Crystal; Symmetry; System; Method; Remark; Result
SrNiSeO6; P312; at 4 GPa; LDA; -; lowest optical phonon at the zone centre (negative if imaginary) 142.7 cm⁻¹
CaF₆He₂Sn; Fm3̄m; -; PET-MAD-S 1.6 (machine-learned potential); without LO-TO splitting; highest zone-center phonon frequency 603 cm-1